First-principles data

Q: What does SevenNet-0 (machine-learned potential) give for HfMoGe (Pnma) (-0.5% biaxial strain in the (010) plane)?
A: The lowest optical phonon at the zone centre (negative if imaginary) is 60.33 cm⁻¹.

Task: estimate the PBE0 result for substitutional Mg on the Zr site paired with a F interstitial defect (Mg_Zr–F_i) in monoclinic zirconium dioxide (#14) (remark: Mg_Zr–F_i(-1) can rearrange into a lower defect; Mg_Zr–F_i can rearrange into a lower defect).
Answer: transition level above valence band (-1/-3) 2.52 eV

Task: estimate the DFT-HSE06 result for conduction electrons in tetragonal CdTm2Ge2 (#127).
Answer: Seebeck coefficient at 600 K (doping 1e+18 per cm³) 2 μV/K, Seebeck coefficient at 600 K (doping 1e+19 per cm³) 2 μV/K, Seebeck coefficient at 600 K (doping 1e+20 per cm³) 2 μV/K and Seebeck coefficient at 600 K (doping 1e+21 per cm³) 4 μV/K

Task: estimate the optB86b-vdW result for rhombohedral NiCu3 (#166) (remark: doubtful: it includes the strain energy of another functional's geometry).
Answer: energy of formation 0.05 eV/atom

Task: estimate the DFT-r2SCAN result for D022 VAl3 (I4/mmm).
Answer: mean linear thermal expansion (100 K) 3.4 ppm/K, mean linear thermal expansion (200 K) 7.7 ppm/K, mean linear thermal expansion (300 K) 9.3 ppm/K, mean linear thermal expansion (400 K) 10.0 ppm/K, mean linear thermal expansion (500 K) 10.3 ppm/K and mean linear thermal expansion (700 K) 10.7 ppm/K

Task: estimate the DFT-r2SCAN result for Pd2PtSn (P4/mmm) (-3% biaxial strain in the (001) plane).
Answer: lowest optical phonon at the zone centre (negative if imaginary) 84.10 cm⁻¹

Task: estimate the HSE12s result for trigonal Zr2VS6 (#162) (remark: doubtful: the run may have ended in a false, metastable or unconverged electronic or spin state).
Answer: net moment 0.13 μB/atom

Q: What does DFT-r2SCAN give for tetragonal NiCo2ScC (#123)?
A: The volume is 11.0 Å³/atom.

Q: What does r2SCAN+rVV10 give for orthorhombic Sn2CaO3 (#62) (at T = 600 K)?
A: The lattice thermal conductivity within one 100 nm grain (a) is 3.7 W/(m K), the lattice thermal conductivity within one 100 nm grain (b) is 0.81 W/(m K) and the lattice thermal conductivity within one 100 nm grain (c) is 1.8 W/(m K).

Q: What does DFT-HSE06 give for CdO (P63/mmc)?
A: The electronic permittivity is 4.62, the refractive index is 2.15, the birefringence is 0.044, the reflectance below the gap is 0.133 and the electronic polarisability is 4.00 Å³ per formula unit.
In the lab, CdO (Fm-3m) shows an electronic permittivity of 5.4 and a refractive index of 2.49 (at 670.8 nm, 298 K).

Task: estimate the r2SCAN + spin-orbit coupling result for p-type conduction in monoclinic ordered CaHf0.5Zr0.5N2 (#10) (remark: The undoped crystal's own electrons and holes change the coefficient by 10 μV/K or more up to 10¹⁸ per cm³ at 900 K, and the second set's often at heavier doping and lower temperature too. Those values hang on the gap, and on giving electrons and holes the same relaxation time. r2SCAN usually makes a gap too narrow. HSE06 gives these bands a gap of 1.37 eV).
Answer: Seebeck coefficient at 300 K (doping 1e+18 per cm³) 444 μV/K, Seebeck coefficient at 300 K (doping 1e+19 per cm³) 258 μV/K, Seebeck coefficient at 300 K (doping 1e+20 per cm³) 113 μV/K and Seebeck coefficient at 300 K (doping 1e+21 per cm³) 38 μV/K

Task: estimate the DFT-HSE06 result for substitutional Sn on the Ta site (Sn_Ta) in a-O-Ta (28.6 at.% Ta, balance O) (remark: this method missed its lab check; a learned potential made the glass).
Answer: standard deviation over sites of the vertical level above valence band (charge 0 to -1) 0.06 eV, standard deviation over sites of the vertical level above valence band (charge -2 to -1) 0.33 eV and standard deviation over sites of the vertical level above valence band (charge -3 to -2) 0.52 eV